DFT results

formula & symmetry & method & λ & relative contribution of the three lowest phonon branches to λ [%] & superconducting T$_c$ [K] & T$_c$^aniso [K] & electronic heat capacity coefficient renormalised by electron-phonon coupling [mJ/(K² mol of formula units)] & total density of states at E$_F$ (spin up + spin down) [per eV per atom] \\
\hline
Ti$_2$Ge$_3$Si & C222$_1$, #20 & r2SCAN meta-GGA & 0.30 & 11 & 0.00 & 0.00 & 6.1 & 0.33 \\